DFT results

## hexagonal Sn2CoSc6 [P-62m]
r2SCAN results
crystal density: 4.76 g cm⁻³

## C14H28CoNa2O20 [P-1]
HSE06 results
largest unsigned sphere-projected magnetic moment among cobalt sites: 2.63 μ_B